First-principles data

PBE+U gives trigonal YCuCr3O8 (space group No. 156) a volume of the unit cell (Z = 1) of 154.7 Å³. PBEsol predicts that tetragonal Ga2AsBi (space group No. 122) has a volume of the unit cell of 431.4 Å³ and a number of atoms in the cell of 16. r2SCAN+rVV10 gives monoclinic Mg5GeBr12 (space group No. 12) a volume of the unit cell of 972.4 Å³ and a number of formula units Z of 2. LDA predicts that monoclinic CaBi2O4 (space group No. 12) has a volume of the conventional unit cell of 439.1 Å³, a number of atoms in the cell of 28 and a volume per atom of 15.68 Å³. r²SCAN gives GdRhAs (space group I41md) a volume of the conventional unit cell (12 atoms) of 243.0 Å³ and a volume per atom of 20.25 Å³. BLYP gives wurtzite GaSb (space group No. 186) a cell volume V (4 atoms) of 128.7 Å³ and a volume per atom of 32.18 Å³. optB88-vdW predicts that orthorhombic In2Ga3BP6 (space group No. 25) has a unit cell volume of 253.6 Å³ and a number of formula units Z of 1. rev-vdW-DF2 gives hexagonal YAlB2N4 (space group No. 187) a volume of the conventional unit cell of 93.38 Å³ and a number of atoms in the cell of 8. PBEsol predicts that orthorhombic TaNb3N4 (space group No. 25) has a unit cell volume (8 atoms) of 83.47 Å³ and a volume per atom of 10.43 Å³. PBEsol+D3 gives 3C-SiC (space group F-43m) a volume of the unit cell (8 atoms) of 82.71 Å³ and a volume per atom of 10.34 Å³. r²SCAN predicts that tetragonal ThNBr (space group No. 129) has a cell volume of 135.0 Å³ and a number of formula units Z of 2. Stillinger-Weber (force field) predicts that trigonal CdHgZn2Te4 (space group No. 156) has a volume of the conventional unit cell (8 atoms) of 247.6 Å³. r2SCAN+rVV10 predicts that Nb6FeRh (space group Pm-3) has a unit cell volume (8 atoms) of 131.9 Å³. r²SCAN gives cubic PN2 (space group No. 205) a volume of the unit cell of 105.4 Å³ and a number of atoms in the cell of 12. r²SCAN predicts that orthorhombic CaGe (space group No. 63) has a volume of the conventional unit cell of 394.1 Å³, a number of atoms in the cell of 16 and a volume per atom of 24.63 Å³. r2SCAN+SOC gives Sc2AlSb (space group Cmcm) a conventional cell volume of 378.0 Å³, a number of atoms in the cell of 16 and a volume per atom of 23.63 Å³. PBEsol gives SrCdCu2As2 (space group P-3m1) a volume of the conventional unit cell (Z = 1) of 114.2 Å³ and a volume per atom of 19.04 Å³. PBE gives tetragonal Nb2MoRu9 (space group No. 123) a unit cell volume of 174.9 Å³ and a number of atoms in the cell of 12. PET-OMat-S (machine-learned potential) gives tetragonal RuNiAl2 (space group No. 123) a volume of the unit cell of 51.46 Å³ and a number of atoms in the cell of 4. rVV10 predicts that tetragonal PbSe (space group No. 129) has a cell volume (Z = 2) of 118.8 Å³ and a volume per atom of 29.70 Å³. LDA gives cubic Hf3NbC4 (space group No. 221) a unit cell volume (Z = 1) of 93.29 Å³. MACE-MPA-0 (machine-learned potential) gives MgHf2Ni4Al (space group P-3m1) a volume of the unit cell (8 atoms) of 119.3 Å³. PET-MAD-S 1.6 (machine-learned potential) gives Au2CuP (space group P4/mmm) a volume of the conventional unit cell (4 atoms) of 61.74 Å³ and a volume per atom of 15.43 Å³. r²SCAN predicts that orthorhombic CaH(BH4) (space group No. 31) has a unit cell volume (Z = 2) of 121.5 Å³ and a volume per atom of 8.680 Å³.